First-principles data

formula & case & functional & upper cut-off frequency enclosing 50% of the integrated spectral thermal conductivity κ(ω) [1/cm] & upper cut-off frequency enclosing 90% of the integrated spectral thermal conductivity κ(ω) [1/cm] \\
\hline
orthorhombic AlHoO3 & for T = 300 K & r²SCAN & 73 & 302 \\